DFT results

Q: What does DFT (r2SCAN) give for Ho(TeO3)Cl (space group Pnma)?
A: The avg. Bader vol. (Ho) is 13.4 Å^3, the avg. Bader vol. (Te) is 21.1 Å^3, the avg. Bader vol. (Cl) is 32.8 Å^3 and the avg. Bader vol. (O) is 16.1 Å^3.

Task: estimate the DFT (r2SCAN) result for an orthorhombic IrGe(011) slab (space group Pnma, No. 62) (top layer Ge, then Ir).
Answer: tensile surface stress τ averaged over in-plane directions 0.4 N/m

Task: estimate the optB88-vdW result for Sc2AsS (space group R-3m).
Answer: D(E) averaged from about 0.4 eV below to about 0.4 eV above E_F 0.414 states/eV per atom

Q: What does r²SCAN+rVV10 shifted to the HSE06 gap give for orthorhombic PtI4 (space group Pbca, No. 61)?
A: The refractive index extrapolated to infinite wavelength is 3.35, the optical dielectric constant is 11.2, the 589 nm refractive index is 4.69, the long-wavelength birefringence is 0.144, the birefringence value (Δn) at λ = 589 nm is 0.564 and the energy at which direct absorption first reaches 1 per micrometre is 1.47 eV.

Q: What does r²SCAN+U and HSE06 give for MnScO3 (space group P63cm)?
A: The maximum thickness-shear electromechanical coupling coefficient k² is 0.7 %, the maximum e_31,f of a clamped film is 0.37 C m⁻² and the energy harvesting figure of merit in the optimum orientation is 1.0 GPa.

Q: What does DFT (PBEsol) give for Ti4B3C (space group Pm-3m)?
A: The bulk elastic modulus is 202 GPa.

Task: estimate the r²SCAN with HSE06 band edges result for V3Sn/Ga2AsSb(001) (remark: this method failed its lab check).
Answer: Φ_Bn 0.21 eV and Φ_Bp 0.20 eV

Task: estimate the DFT (r2SCAN) result for Heusler LaCu2In.
Answer: number of electrons in occupied 5d states per La atom 2.7, E_F-referenced center of mass of the occupied La 5d partial DOS -2.13 eV, number of electrons in occupied 4f states per La atom 0.2, E_F-referenced center of mass of the occupied La 4f partial DOS -1.83 eV, number of electrons in occupied 3d states per Cu atom 9.7 and E_F-referenced center of mass of the occupied Cu 3d partial DOS -2.75 eV

Q: What does DFT (r2SCAN) give for tetragonal BaCuP (space group I41md, No. 109)?
A: The electric field gradient V_zz at Ba is -9.26 ×10²¹ V/m², the asymmetry parameter of the electric field gradient at Ba is 0.20, the abs(C_Q) for Ba is 52.8 MHz, the max. NQR freq. (Ba) is 26.6 MHz, the electric field gradient V_zz at Cu is 12.4 ×10²¹ V/m² and the asymmetry parameter of the electric field gradient at Cu is 0.11.

Task: estimate the DFT (r2SCAN) result for TaIrAuNi (space group I-4m2).
Answer: softest optical mode frequency at q = 0 (negative if unstable) 100.2 cm-1

Task: estimate the r²SCAN+rVV10 shifted to the HSE06 gap result for orthorhombic HgSe (space group Pnma, No. 62).
Answer: refractive index extrapolated to infinite wavelength 3.13, optical dielectric constant 9.80, 589 nm refractive index 3.42, long-wavelength birefringence 0.638, birefringence value (Δn) at λ = 589 nm 0.097 and energy at which direct absorption first reaches 1 per micrometre 0.79 eV
Measurements on HgSe (F-43m) find a refractive index of 3.46 (at 589 nm). Measurements on HgSe (cubic, F-43m) find an electronic permittivity of 11.

Task: estimate the DFT (r2SCAN) result for the (110) surface of IrIn2 (space group Fm-3m) (4.5 Å film).
Answer: D(E) averaged from about 0.2 eV below to about 0.2 eV above E_F 0.575 states/eV per atom

Task: estimate the r²SCAN+U shifted to the HSE06 gap result for tetragonal Fr2MnF4 (space group I4/mmm, No. 139).
Answer: energy at which direct absorption first reaches 1 per micrometre 6.30 eV, computed absorption threshold measured from the band-gap energy 1.76 eV, energy at which direct absorption first reaches 10 per micrometre 7.62 eV, absorption coefficient at 589 nm from direct transitions 0.00 per μm and limiting efficiency of a 0.5-micrometre-thick solar cell based on the direct absorption spectrum 0.0 %

Q: What does hybrid DFT (HSE06) give for orthorhombic AlVMoO7 (space group Pnma, No. 62)?
A: The optical dielectric constant is 3.26, the index of refraction is 1.80, the Δn is 0.198, the reflectance in the transparent region below the gap is 0.082 and the electronic dipole polarizability is 14.4 Å³ per formula unit.

Q: What does r²SCAN+rVV10 give for lanthanum dihydride (111) on an In4Sn3O12(001) substrate (remark: this method failed a lab check: work of separation)?
A: The ideal work of separation is 2.54 J m-2.

Task: estimate the PBE0 result for a vacancy–S defect pair (V_O–S_O) in beta-Ga2O3.
Answer: E_b (positive = bound) for S_O[2+] + V_O[2+] -> (S_O-V_O)[4+] -0.33 eV, E_b (positive = bound) for S_O[0] + V_O[2+] -> (S_O-V_O)[2+] 0.55 eV and E_b (positive = bound) for S_O[0] + V_O[0] -> (S_O-V_O)[0] 0.06 eV